formula, symmetry, case, theory, remark, result
MgHfWO₆, "P4₂nm, #102", -, r2SCAN, -, "u_rms,∥c(O, 298 K) 0.070 angstrom; root mean square atomic displacement (O, ⊥ c, 298 K) 0.077 angstrom"
ScRuSb2, P4/nmm, -, r2SCAN, -, "plasma frequency ω_p 4.92 eV; rms band velocity at the Fermi level 7.46 ×10⁵ m/s; λ × ρ_0 16.6 ×10⁻¹⁶ Ω m²; minimum plasma frequency 3.08 eV; ω_p,max 5.62 eV; figure of merit ρλ along the optimal transport axis 13.4 ×10⁻¹⁶ Ω m²"
SmNi₉In₂, "P4/mbm, #127", -, r2SCAN, -, Sm-5d N(E_F) per eV per Sm atom 0.33; Ni-3d N(E_F) per eV per Ni atom 0.81; In-5s N(E_F) per eV per In atom 0.060; In-5p N(E_F) per eV per In atom 0.25
SnPO₃F, "P2₁/c, #14", "N_{O} center, Wyckoff 4e, x = 0.31, y = 0.19, z = 0.54", r²SCAN+rVV10 with HSE06 band edges, -, "zero-phonon line for electron capture in charge state 0 3.46 eV; Franck–Condon relaxation energy on electron trapping by the 0 charge state 1.38 eV; average vibrational quantum for electron capture by a centre of charge 0 61 meV; classical nonradiative multiphonon (NMP) barrier for electron capture in charge state 0 0.79 eV; photoluminescence peak energy for radiative recombination of a conduction-band electron with the defect in charge state 0 2.09 eV; PL FWHM (300 K, electron capture, initial charge 0) 0.75 eV"
Ba₃SrZn₂W₂O₁₂, "R3m, #160", Ho_{Sr} center, r²SCAN with HSE06 band edges, further charges may be stable; 4f levels left out, charge-state transition level (+/0) referenced to the VBM 3.69 eV; charge-state transition level (+/0) under the CBM 0.80 eV
U₆ON₅, "C2/m, #12", -, r2SCAN, -, Fermi-level density of states g(E_F) in the presence of SOC 0.75 per eV per atom
LaAu₃Sc₄O₁₂, "Im-3, #204", -, r2SCAN, -, E_f -2.50 eV per atom
BaAgCdCl₆, "C2, #5", -, r²SCAN+rVV10, -, EFG tensor eigenvalue V_zz for Cd -4.96 ×10²¹ V/m²; η_Q(Cd) 0.88